Computed values

Within r2SCAN+U, MgCoCr4O8 in F-43m (at 600 K) is found to have a 100 × F_cubic/F_harmonic at classical thermal displacements of 21, a four-phonon percentage of the total scattering rate of heat-carrying phonons of 8 and a percentage contribution of tunneling to thermal conductivity of 2.